Computed values

indium niobium oxide InNbO4 (Cmcm, no. 63) by r²SCAN -> mean Bader charge on indium atoms 2.05 e, mean Bader charge on niobium atoms 2.72 e, mean Bader charge on oxygen atoms -1.19 e
Tl2Ge2Se5 (C2/c) by r²SCAN+rVV10 -> mean Bader charge on thallium atoms 0.58 e, mean Bader charge on germanium atoms 1.02 e, mean Bader charge on selenium atoms -0.64 e
intermetallic ZrPt5Au2 (Fmmm, no. 69) by r²SCAN -> mean Bader charge on zirconium atoms 1.96 e, mean Bader charge on platinum atoms -0.35 e, mean Bader charge on gold atoms -0.10 e
hafnium titanium chloride HfTiCl6 (P-31c, no. 163) by r²SCAN+U+rVV10 -> mean Bader charge on hafnium atoms 2.48 e, mean Bader charge on titanium atoms 1.56 e, mean Bader charge on chlorine atoms -0.67 e
Sr2GeO4 (P2_1/m, no. 11) by r²SCAN -> mean Bader charge on strontium atoms 1.63 e, mean Bader charge on germanium atoms 2.34 e, mean Bader charge on oxygen atoms -1.40 e
plutonium telluride PuTe2 (P4/nmm, no. 129) by r²SCAN+rVV10 -> mean Bader charge on plutonium atoms 1.54 e, mean Bader charge on tellurium atoms -0.77 e
intermetallic TaCoGa5 (P4/mmm, no. 123) by r²SCAN -> mean Bader charge on tantalum atoms 0.84 e, mean Bader charge on cobalt atoms -0.53 e, mean Bader charge on gallium atoms -0.06 e
manganese boride MnB2 (Pmmn, no. 59) by r²SCAN -> mean Bader charge on manganese atoms 0.70 e, mean Bader charge on boron atoms -0.35 e
potassium calcium zinc selenide K2CaZn2Se4 (C2/m, no. 12) by r²SCAN+rVV10 -> mean Bader charge on potassium atoms 0.82 e, mean Bader charge on calcium atoms 1.48 e, mean Bader charge on zinc atoms 0.76 e, mean Bader charge on selenium atoms -1.16 e
intermetallic CoPt4 (I4/m, no. 87) by r²SCAN -> mean Bader charge on cobalt atoms 0.74 e, mean Bader charge on platinum atoms -0.18 e
yttrium silver oxide Y2AgO4 (I4/mmm, no. 139) by r²SCAN -> mean Bader charge on silver atoms 0.86 e, mean Bader charge on yttrium atoms 2.23 e, mean Bader charge on oxygen atoms -1.33 e
intermetallic TiTa4Nb3 (Pmmm, no. 47) by r²SCAN -> mean Bader charge on titanium atoms 0.99 e, mean Bader charge on tantalum atoms -0.26 e, mean Bader charge on niobium atoms 0.02 e
silver manganese vanadium oxide AgMnVO4 (Pnma, no. 62) by r²SCAN+U -> mean Bader charge on silver atoms 0.69 e, mean Bader charge on manganese atoms 1.62 e, mean Bader charge on vanadium atoms 2.25 e, mean Bader charge on oxygen atoms -1.14 e
rubidium yttrium scandium telluride Rb3YSc2Te6 (C2/m, no. 12) by r²SCAN+rVV10 -> mean Bader charge on rubidium atoms 0.77 e, mean Bader charge on yttrium atoms 1.87 e, mean Bader charge on scandium atoms 1.73 e, mean Bader charge on tellurium atoms -1.27 e
Mo2RuPd (I4/mmm) by r²SCAN -> mean Bader charge on molybdenum atoms 0.63 e, mean Bader charge on ruthenium atoms -0.52 e, mean Bader charge on palladium atoms -0.73 e
intermetallic Ca2MgNiGa6 (P-3m1, no. 164) by r²SCAN -> mean Bader charge on calcium atoms 1.36 e, mean Bader charge on magnesium atoms 1.53 e, mean Bader charge on nickel atoms -0.71 e, mean Bader charge on gallium atoms -0.59 e
Cu3Sn(PO4)4 (Pm) by r²SCAN -> mean Bader charge on copper atoms 1.39 e, mean Bader charge on tin atoms 2.70 e, mean Bader charge on phosphorus atoms 3.87 e, mean Bader charge on oxygen atoms -1.40 e
rubidium copper fluoride Rb2CuF6 (I4/mmm, no. 139) by r²SCAN -> mean Bader charge on rubidium atoms 0.92 e, mean Bader charge on copper atoms 1.81 e, mean Bader charge on fluorine atoms -0.61 e
intermetallic YRh2Al10 (Cmcm, no. 63) by r²SCAN -> mean Bader charge on yttrium atoms 1.55 e, mean Bader charge on rhodium atoms -4.69 e, mean Bader charge on aluminum atoms 0.78 e
rhodium platinum antimonide Rh4Pt4Sb (I4/mmm, no. 139) by r²SCAN -> mean Bader charge on rhodium atoms 0.03 e, mean Bader charge on platinum atoms -0.27 e, mean Bader charge on antimony atoms 0.97 e
ZrSnSe3S (Pmn21) by r²SCAN+rVV10 -> mean Bader charge on zirconium atoms 2.08 e, mean Bader charge on tin atoms 1.47 e, mean Bader charge on selenium atoms -0.87 e, mean Bader charge on sulfur atoms -0.95 e
intermetallic V2PdPt3 (Pmm2, no. 25) by r²SCAN -> mean Bader charge on vanadium atoms 1.27 e, mean Bader charge on palladium atoms -0.40 e, mean Bader charge on platinum atoms -0.71 e
BaPd2In2Ga (P4/mmm) by r²SCAN -> mean Bader charge on barium atoms 1.24 e, mean Bader charge on palladium atoms -0.80 e, mean Bader charge on indium atoms 0.03 e, mean Bader charge on gallium atoms 0.28 e
K4GeBr6 (P4/mnc, no. 128) by r²SCAN+rVV10 -> mean Bader charge on potassium atoms 0.85 e, mean Bader charge on germanium atoms 0.95 e, mean Bader charge on bromine atoms -0.72 e
intermetallic SrCa19 (P4/mmm, no. 123) by r²SCAN -> mean Bader charge on strontium atoms 0.87 e, mean Bader charge on calcium atoms -0.03 e
LiSc2Br6 (C2/c) by r²SCAN+rVV10 -> mean Bader charge on lithium atoms 0.91 e, mean Bader charge on scandium atoms 1.75 e, mean Bader charge on bromine atoms -0.73 e
Li4Ti3V3Sb2O16 (P1) by r²SCAN+U -> mean Bader charge on lithium atoms 0.90 e, mean Bader charge on titanium atoms 2.34 e, mean Bader charge on vanadium atoms 2.01 e, mean Bader charge on antimony atoms 2.01 e, mean Bader charge on oxygen atoms -1.29 e
thallium palladium fluoride Tl2PdF4 (C2/m, no. 12) by r²SCAN -> mean Bader charge on thallium atoms 0.88 e, mean Bader charge on palladium atoms 1.06 e, mean Bader charge on fluorine atoms -0.70 e
Mg5Ni6Si (Immm) by r²SCAN -> mean Bader charge on magnesium atoms 1.56 e, mean Bader charge on nickel atoms -1.32 e, mean Bader charge on silicon atoms 0.11 e
intermetallic Fe3Ni12Rh (P4/mmm, no. 123) by r²SCAN -> mean Bader charge on iron atoms 0.52 e, mean Bader charge on nickel atoms -0.10 e, mean Bader charge on rhodium atoms -0.32 e
C14H11Cl2NO (Cc, no. 9) by r²SCAN+rVV10 -> mean Bader charge on carbon atoms 0.14 e, mean Bader charge on hydrogen atoms 0.10 e, mean Bader charge on oxygen atoms -1.25 e, mean Bader charge on nitrogen atoms -1.34 e, mean Bader charge on chlorine atoms -0.24 e
Tl2PbAt4 (Cmmm, no. 65) by r²SCAN+rVV10 -> mean Bader charge on thallium atoms 0.50 e, mean Bader charge on lead atoms 0.90 e, mean Bader charge on astatine atoms -0.48 e